We ran DFT (r2SCAN) on a rhombohedral AlZn$_2$PdY$_4$(10$\bar{1}$0) slab in R$\bar{3}$m (4.3 Å film) and found that its work function is 3.15 eV.
When orthorhombic Sn$_3$Pd$_5$Ca$_2$ in Cmc2$_1$ is calculated with DFT (r2SCAN), the electron occupation of the 4d subshell per palladium atom is 9.4, the occupied Pd 4d band center relative to the Fermi level is -3.01 eV, the electron occupation of the 5s subshell per tin atom is 1.5, the occupied Sn 5s band center relative to the Fermi level is -7.68 eV, the electron occupation of the 5p subshell per tin atom is 2.9 and the occupied Sn 5p band center relative to the Fermi level is -3.01 eV.